DFT results

[HSE06] diamond cubic Si (#227), (C_i–Bi_Si) defect complex (remark: the host may rearrange around Bi_Si–C_i(-1); shallow levels aren't counted): q_min (most negative stable charge) = -1 e
[r²SCAN with HSE06 band edges] MgIn2S4 (Fd-3m), F on S's site, in the growth that favours it most (remark: further charges may be stable): defect formation energy at mid-gap = 0.76 eV
[r2SCAN] Ge2ON2 (#44): root-mean-square displacement of Ge along one axis at 298 K = 0.064 Å, root-mean-square displacement of O along one axis at 298 K = 0.090 Å, root-mean-square displacement of N along one axis at 298 K = 0.077 Å
[r2SCAN] Sc4PdAgZn2 (R-3m), (10-11) surface, ending in half a plane of Ag over Sc: surface energy per unit area = 1.5 J/m²
[r²SCAN+rVV10] HoBr2F (#194) (remark: 4f moments left out): net magnetic moment μ = 0.0 μB/atom
[r2SCAN] Y4CSeS2 (#10): electronic density of states at the Fermi level N(EF) = 0.29 per eV per atom
[r²SCAN+rVV10] TiOCl3 (P21): number of electrons in occupied 3d states per Ti atom = 2.1, mean energy of the filled titanium 3d states measured from the valence band edge = -2.88 eV, number of electrons in occupied 2p states per O atom = 4.9, mean energy of the filled oxygen 2p states measured from the valence band edge = -3.18 eV, number of electrons in occupied 3p states per Cl atom = 5.1, mean energy of the filled chlorine 3p states measured from the valence band edge = -1.68 eV
[r²SCAN+U] GaMoO3 (#15): mean vibrational wavenumber of the Ga sublattice = 256 cm-1, mean vibrational wavenumber of the Mo sublattice = 218 cm-1, mean vibrational wavenumber of the O sublattice = 465 cm-1
[PBEsol] MgO2 (Pa-3): softest optical mode frequency at q = 0 (negative if unstable) = 217.3 cm-1, lattice thermal conductivity at room temperature, averaged over x, y and z = 35.49 W/m·K, lattice thermal conductivity (κxx + κyy + κzz)/3 at room temperature with one isotope per element = 37.48 W/m·K
[r2SCAN] HfFeGe (#139): abs(m_spin) on Fe (SOC) = 2.77 Bohr magnetons, total spin moment M_spin with spin–orbit coupling (SOC) = 2.60 μB per formula unit
[PBEsol] BaSrCdBr6 (Imm2): softest optical mode frequency at q = 0 (negative if unstable) = -55.98 cm-1, average ε∞ = 4.040, n∞ (orientational average) = 2.010
[PET-MAD-S 1.6 (machine-learned potential)] LiCu3TiSe4 (#215): longitudinal wave speed cL in a polycrystal = 3.858 km/s, transverse wave speed cT in a polycrystalline solid = 2.019 km/s, Debye temperature from elastic constants = 244.5 K
[r2SCAN] B-Nb2O5: Frohlich parameter (hole) = 3.7, Fröhlich coupling constant αe = 2.3
[HSE06 + SOC] SrYAuTe3 (#11): intrinsic Seebeck coefficient at 600 K = -62 μV/K, intrinsic Seebeck coefficient at 900 K = -88 μV/K
[r²SCAN+U] Ba4Fe3MoO12 (#123): in-plane (ab) hole effective mass = 1.6 mₑ, mh* (∥ c) = 0.46 mₑ
[r2SCAN] KMn(CN)3 (P21/c): mean vibrational wavenumber of the K sublattice = 91 cm-1, mean vibrational wavenumber of the Mn sublattice = 248 cm-1, mean vibrational wavenumber of the C sublattice = 701 cm-1, mean vibrational wavenumber of the N sublattice = 528 cm-1
[PBEsol] Al3P2As (#156), pressurized to 2 GPa: V/N = 21 Å³/atom
[r²SCAN+U+rVV10] K3Cr2Cl7 (#139): ωp = 1.69 eV, rms electron group velocity at EF = 4.22 ×10⁵ m/s, electrical resistivity times electron MFP = 90.2 ×10⁻¹⁶ Ω m², ωp,min = 0.15 eV, maximum plasma energy ħω_p = 2.07 eV, product of bulk resistivity and mean free path (ρ0λ) along the optimal axis = 60.4 ×10⁻¹⁶ Ω m²
[r²SCAN with HSE06 band edges] crystalline Y on amorphous ZrO2 with 4.5 O/nm² between them (remark: a learned potential made the glass; doubtful): hole injection barrier = 4.422 eV
[SevenNet-0+D3(BJ) (machine-learned potential)] MgHg4S5 (#186): Debye temperature from elastic constants = 149.7 K
[r2SCAN] Pt3Ga contact to AlN(000-1): γ_int = 1.52 J/m²
[r2SCAN] YSeS (#71): average Y Bader charge = 2.00 e, average Se Bader charge = -0.68 e, average S Bader charge = -1.32 e
[r²SCAN and r²SCAN+rVV10] K4Ru2OCl10 (#139): high-frequency relative permittivity = 3.92, ε_ion = 3.08, refr. index = 1.98, optical anisotropy Δn = 0.520, normal-incidence reflectance below the band gap = 0.108, electronic polarisability = 49.3 Å³ per formula unit
[r2SCAN] NaSrBO3 (#12): CBM effective mass = 0.51 mₑ